Calculated properties

Zn<sub>4</sub>CdTe<sub>4</sub>Se(152) surface (Imm2), terminated by CdSe over Zn<sub>4</sub>Te<sub>4</sub>, from the bulk band edges / r²SCAN+rVV10 / surface IP 5.44 eV
rhombohedral Bi<sub>2</sub>Te<sub>3</sub>(0001) surface, terminated by Te over Bi, from the bulk band edges / HSE06 hybrid DFT / surface IP 5.29 eV [measured: Bi2Te3 (R-3m): surface ionisation energy = 5.3 eV (photoemission threshold)]